First-principles data

We ran r2SCAN on Zn₄SiO₆ (P2₁, #4) and found that its e_33,max is 0.99 C/m², its d_33,max is 9.8 pC/N, its largest g_33 over all crystal orientations is 122.7 mV m/N, its largest shear component of the piezoelectric tensor d_ij is 14.5 pC/N, its d_h is 1.3 pC/N and its maximum thickness-extensional electromechanical coupling k_t² is 8.0 %.
When molybdenum trioxide (Cc, #9) is calculated with TASK, the energy at which optical absorption first reaches 10 per micrometre is 3.796 eV, the reflectance at 589 nm is 18.57 %, the refractive index at 589 nm is 2.515, the extinction coefficient κ (λ = 589 nm) is 0.000, the refractive index at 193 nm is 1.072 and the extinction coefficient κ (λ = 193 nm) is 1.436. In experiments on MoO3 (Pnma), the refractive index is 2.3.
We ran r²SCAN with the coupling to phonons on Cu₇Ag (Fm3̄m, #225) and found that its γ (r2SCAN, with SOC correction if any) is 6.08 mJ/(mol K²).
When CuHg₂AlS₄ (I4̄2m, #121) is calculated with DD-RSH-CAM with spin-orbit coupling, the theoretical energy by which the lowest direct gap exceeds the band gap with the DD-RSH-CAM functional is 0.00 eV.
When Y₂Pt₃AuAl₄ (P4̄m2, #115) is calculated with r2SCAN, the V/N is 18.6 Å^3/atom.
When RbAlTiO₄ (P1̄, #2) is calculated with r²SCAN+rVV10, the depth of the electron polaron state below the conduction band minimum is 1.62 eV, the energy gain on self-trapping of an excess electron is 0.64 eV and the energy level below the CBM of an electron self-trapped on Ti is 1.62 eV.
When TiTa₂Rh₉ (P4/mmm, #123) is calculated with r2SCAN, the interband contribution to ε_2 at 3 eV is 42 and the interband contribution to ε_2 at 5 eV is 8.8.
We ran r²SCAN+U+rVV10 on titanium trichloride (C2/c, #15) (at 300 K) and found that its lattice thermal conductivity κ_L is 2.8 W m⁻¹ K⁻¹, its isotopically pure κ_ph is 2.9 W m⁻¹ K⁻¹, its lattice thermal conductivity of a polycrystal with 100 nm grains is 2.3 W m⁻¹ K⁻¹, its phonon thermal diffusivity D_ph is 1.8 mm²/s, its isochoric volumetric heat capacity is 1.57 MJ/(m³ K) and its heat-capacity-weighted anharmonic phonon linewidth as a percentage of frequency is 2.1.
We ran HSE06 on Pb₅HgSe₆ (C2/m, #12) (-1.5% biaxial strain in the (001) plane) and found that its V/N is 28.1 Å^3/atom.
We ran r2SCAN on Sc₆PdIn₂ (P6̄2m, #189) and found that its formation energy is -0.52 eV/atom.
We ran r2SCAN on CoNi₂ (I4/mmm, #139) and found that its compression modulus is 224 GPa.
When K₂Pr₄O₂Cl₉ (P2₁/m, #11) is calculated with r²SCAN+rVV10 (remark: has imaginary modes), the minimum phonon frequency (negative if imaginary) is -15 cm-1 and the maximum phonon wavenumber is 530 cm-1.
When Sc2Y2GaN5 (R-3m) is calculated with AM05, the theoretical direct band gap is 1.011 eV.
We ran r2SCAN on Hf₆Al₇ (R3̄m, #166) (remark: metallic, and in good metals electrons carry most of the heat) and found that its K/μ is 1.28, its longitudinal wave velocity is 5.36 km/s, its transverse sound velocity is 3.31 km/s, its Debye-averaged speed of sound is 3.65 km/s, its T_D is 414 K and its theoretical minimum κ_L is 0.97 W m⁻¹ K⁻¹.
We ran TPSSh on La₂S₂Te (Immm, #71) and found that its theoretical band gap is 2.71 eV.
We ran r2SCAN on fergusonite-type europium orthoniobate and found that its V/N is 12.8 Å^3/atom.